Simulation summary

TiMn₂Ga (space group #123) | WC | magnetic moment: 2.92 μB/formula unit
fluorite PrO₂ (space group #225) | PBEsol+U (remark: another spin order may be lower) | magnetic moment: 1.00 μB/formula unit
VNbO₄ (space group #109) | DFT-PBE | magnetic moment: 2.00 μB/formula unit
RbCuPdF5 (space group Pnma) | DFT-r2SCAN | magnetic moment: 0.00 μB/formula unit
TlPb₂BiSe₄ (space group #166) | HSE06+D3 | magnetic moment: 0.00 μB/formula unit
Cs₅Pb₃F₁₁ (space group #46) | DFT-r2SCAN | magnetic moment: 0.00 μB/formula unit
rock-salt titanium monocarbide | DFT-r2SCAN | magnetic moment: 0.00 μB/formula unit
MnCoF₂Cl₂ (space group #65) | DFT-PBEsol (remark: another spin order may be lower) | magnetic moment: 2.00 μB/formula unit
Hf₅TiCr₂N₈ (space group #139) | DFT-r2SCAN (remark: another spin order may be lower) | magnetic moment: 6.04 μB/formula unit
PdTe₄ (space group #1) | r2SCAN+rVV10 | magnetic moment: 0.00 μB/formula unit
Bi3AlO6 (space group R-3) | r2SCAN+D4 | magnetic moment: 0.00 μB/formula unit
Ba2La5As3S4 (space group R3m) | DFT-r2SCAN | magnetic moment: 0.00 μB/formula unit
magnesium orthogermanate (space group #227) | DFT-r2SCAN | magnetic moment: 0.00 μB/formula unit
(C4H6O4)(CH4ON2) (space group C2/c) | r2SCAN+rVV10 | magnetic moment: 0.00 μB/formula unit
AuGaO₂ (space group #166) | DFT-r2SCAN | magnetic moment: 0.00 μB/formula unit
Cs₄Te₃Se₂S (space group #1) | r2SCAN+rVV10 | magnetic moment: 0.00 μB/formula unit
NiAs-type titanium monoselenide | DFT-r2SCAN | magnetic moment: 0.00 μB/formula unit
H₄FeMnO₄ (space group #10) | optB86b-vdW (remark: not the ground state) | magnetic moment: 9.0 μB/formula unit
BaCa₄Te₅ (space group #194) | r2SCAN+rVV10 | magnetic moment: 0.00 μB/formula unit
LiCuO2 (space group Cmcm) | r2SCAN+rVV10 | magnetic moment: 0.00 μB/formula unit
TiVSn₂O₈ (space group #71) | PBE0 (remark: another spin order may be lower) | magnetic moment: 1.00 μB/formula unit
PtNi₅ (space group #65) | DFT-r2SCAN | magnetic moment: 4.25 μB/formula unit
Li₂BiSbSe₄ (space group #11) | r2SCAN+rVV10 | magnetic moment: 0.00 μB/formula unit
TaAsO₄ (space group #33) | DFT-HSE06 | magnetic moment: 0.00 μB/formula unit